formula; symmetry; method; remark; formation energy [eV atom⁻¹]
Al4V2O9; No. 165; r2SCAN+U; -; -3.07
Ti3NiPd3As4; No. 6; r2SCAN meta-GGA; -; -0.74
Ba3CaB24; P4/mmm; r2SCAN meta-GGA; -; -0.49
AgCuF5; C2/m; r2SCAN+U+rVV10; -; -1.44
Ca2CdO3; No. 164; r2SCAN meta-GGA; -; -2.60
NaGeP; No. 186; DFT-LDA; doubtful: it includes the strain energy of another functional's geometry; -0.30
Ba2Ca2BiPO; No. 107; r2SCAN+rVV10; -; -1.85
K2SiAs2; No. 72; r2SCAN+rVV10; -; -0.58
MnTcO4F; No. 12; r2SCAN+U; -; -1.96
Cr2Os; No. 227; GGA-PBEsol; -; 0.00
WPd7; No. 139; HSE06 hybrid DFT; -; -0.12
ordered CdTe0.8S0.2; No. 160; r2SCAN meta-GGA; -; -0.58